Computed values

Task: estimate the r²SCAN result for SrCa(O2)2 (P4/mmm).
Answer: magnetic moment per formula unit 0.00 μB

Q: What does DFT-LDA give for potassium tetratungstate (K2W4O13) (P6)?
A: The magnetic moment is 0.00 μB per formula unit.

Task: estimate the optB88-vdW+U result for CrGaS3 (Cmc2_1) (remark: another spin order may be lower).
Answer: magnetic moment per formula unit 3.0 μB

Task: estimate the r²SCAN result for TlPb3Se4 (Pm-3m).
Answer: total magnetic moment per formula unit 0.00 μB

Q: What does HSE give for NiFeTiO5 (Amm2)?
A: The total spin moment is 0.39 μB per formula unit.

Task: estimate the r²SCAN result for MnCuS2 (R-3m) (remark: doubtful: it relaxed to a cell whose proportions differ from the given one's by over 8%; another spin order may be lower).
Answer: net magnetic moment per f.u. 4.0 μB

Q: What does AM05 give for cubic Laves phase LaPt2?
A: The net moment is 0.00 μB/formula unit.

Task: estimate the r²SCAN result for MoAl4C3 (P-3m1).
Answer: total magnetic moment 0.00 μB/formula unit